ZnMgAsI in R-3m by r2SCAN+D3(BJ) (remark: without LO-TO splitting) => top zone-centre optical mode 294 cm-1
Li4RbCsSb2 in Pmm2 by r2SCAN+rVV10 => electron band mass 0.30 m_0
Sn3Mg4Rb in P4/mmm by DFT-r2SCAN => net magnetic moment μ 0.0 μB/atom
Pd2LuSi in Pnma by DFT-r2SCAN => bulk modulus B 145 GPa